| Crystal | Symmetry | Case | Theory | Remark | Result |
|---|---|---|---|---|---|
| MgGa4O7 | C2/c | self-trapped hole | r²SCAN | - | energy gain upon self-trapping 0.90 eV; height of the level above the top of the valence band 2.29 eV; lattice deformation energy 1.32 eV; hopping activation energy E_a 0.38 eV |
| Al₄BaO₇ | Pnma | electron trapped by its own lattice distortion | r²SCAN | no self-trapped carrier was found | energy gain upon self-trapping 0.00 eV |